Calculated properties

SrZrSb (strontium zirconium antimonide) (space group P4/nmm) by r2SCAN+rVV10 -> electron occupation of the 4d subshell per zirconium atom 3.3, occupied Zr 4d band centre relative to E_F -1.28 eV, electron occupation of the 5s subshell per antimony atom 1.6, occupied Sb 5s band centre relative to E_F -9.69 eV, electron occupation of the 5p subshell per antimony atom 4.3, occupied Sb 5p band centre relative to E_F -2.95 eV
Na2CuPt2O6 (space group C2/m) by r2SCAN+U -> T_ord (mean field) 1.4 K, θ_CW -1.5 K
SrMgAg2Al intermetallic (space group I-4m2) by DFT-r2SCAN -> calculated E_gap 0.00 eV
Ni4Si (nickel silicide) (space group I4/m) by DFT-r2SCAN -> optical reflectivity R at 450 nm 56 %, optical reflectivity R at 550 nm 60 %, optical reflectivity R at 633 nm 65 %, optical reflectivity R at 650 nm 66 %
RbPaBi2 intermetallic (space group R-3m) by r2SCAN+rVV10 -> formation energy relative to the convex hull 3 meV/atom, atomisation energy per atom 3.58 eV atom⁻¹, theoretical density 7.80 g/cc, heat of formation with spin-orbit effects included -0.427 eV atom⁻¹
black zinc diphosphide by r2SCAN shifted to the HSE06 gap -> calculated offset of the absorption onset above the band gap 0.09 eV, direct absorption onset at α = 10 μm⁻¹ 3.13 eV, optical absorption coefficient for vertical transitions at a wavelength of 589 nm 2.5 per μm, ideal PCE at 0.5 μm absorber thickness (direct transitions only) 27.6 %
2H-LiTaSe2 (space group P63/mmc) by DFT-r2SCAN -> distance between the nearest tantalum and selenium atoms 2.61 angstrom, distance between the nearest lithium and selenium atoms 2.67 angstrom
Te3SeO8(001) [P-1] deposited on CaMg2Sb2(0001) [P-3m1] by r2SCAN+rVV10 -> work of separation W_sep 0.44 J/m², shortest interatomic distance across the interface 2.06 angstrom, interfacial dipole -0.52 eV
MgCdTeSe (space group R3m) by DFT-r2SCAN -> ordinary index of refraction n_o (E ⊥ c) 2.408, n (E ∥ c) 2.374
BaTiRhP2 (barium titanium rhodium phosphide) (space group I-4m2) by DFT-r2SCAN (remark: metallic, and in good metals electrons carry most of the heat) -> Pugh's ratio B/G 2.26, longitudinal sound velocity 4.77 km/s, transverse speed of sound 2.52 km/s, average sound speed v_avg 2.82 km/s, θ_Debye 305 K, minimum lattice thermal conductivity 0.72 W m⁻¹ K⁻¹
Ta2AlB6 (tantalum aluminum boride) (space group P6/mmm) by DFT-r2SCAN -> average atomic basin volume of tantalum from Bader analysis 11.5 Å³, average atomic basin volume of aluminum from Bader analysis 4.0 Å³, average atomic basin volume of boron from Bader analysis 8.8 Å³
CaICl2 (space group P-1) by DFT-HSE06 -> calculated smallest direct band-gap energy E_g,dir 2.03 eV, calculated fundamental gap including spin–orbit effects 1.90 eV, calculated E_g^dir (with SOC) 1.90 eV
Ru2MnGa intermetallic (space group P4/mmm) by DFT-r2SCAN -> electron occupation of the 4p subshell per gallium atom 2.3, occupied Ga 4p band centre relative to E_F -3.64 eV
Pr2Pd3P4 (praseodymium palladium phosphide) (space group C222) by DFT-r2SCAN -> theoretical density 7.22 g/cc, energy relative to competing phases 23 meV/atom, density of states at the Fermi energy 0.29 per eV per atom
CuZnGa3 intermetallic (space group C2/m) by DFT-r2SCAN -> average Cu Bader charge -0.38 e, average Zn Bader charge 0.17 e, average Ga Bader charge 0.07 e
NaMo6Br13 (sodium molybdenum bromide) (space group P-1) by r2SCAN+U+rVV10 -> electron occupation of the 4d subshell per molybdenum atom 5.0, occupied Mo 4d band center relative to the valence band maximum -2.20 eV, electron occupation of the 4p subshell per bromine atom 5.3, occupied Br 4p band center relative to the valence band maximum -2.64 eV
Nb3Se (niobium selenide) (space group Pm-3n) by DFT-r2SCAN -> ΔE_f -0.23 eV atom⁻¹
Li3NdBi2 (space group P-3m1), (10-10) surface, 4.0 Å film by DFT-r2SCAN (remark: doubtful) -> DOS spin polarization near E_F 35.39 %
C6H6S6 (space group P21/c) by r2SCAN+rVV10 -> m_e* 1.70 m_0
YRhGe2 (space group Immm) by DFT-r2SCAN -> distance between the nearest rhodium and germanium atoms 2.44 angstrom, Ge–Ge nearest-neighbor distance 2.46 angstrom, distance between the nearest yttrium and germanium atoms 2.96 angstrom, distance between the nearest yttrium and rhodium atoms 3.17 angstrom
Fe4NiPd3 intermetallic (space group C2/m) by DFT-r2SCAN -> N_3d(E_F) of Fe in states/(eV·Fe atom) 0.55, N_3d(E_F) of Ni in states/(eV·Ni atom) 0.95, N_4d(E_F) of Pd in states/(eV·Pd atom) 0.39
ScAsO3 (space group R3m) by DFT-r2SCAN -> electron density-of-states effective mass 2.7 m_0, electron effective density of states (Nc) at room temperature 1.1e+20 cm^-3, ΔE to next CB 0.38 eV, hole effective mass 2.4 m_0, density-of-states mass m_d* for holes 2.9 m_0, valence band effective density of states N_v at room temperature 1.2e+20 cm^-3
KNaCuF6 (potassium sodium copper fluoride) (space group P312) by DFT-r2SCAN -> m_h* (ab plane) 45 m_0, c-axis hole effective mass 26 m_0
β-beryllium oxide by diffusion Monte Carlo on cohesion (with LDA's fixed nodes, against r2SCAN) -> cohesive energy correction ΔE_coh from diffusion quantum Monte Carlo -0.20 eV atom⁻¹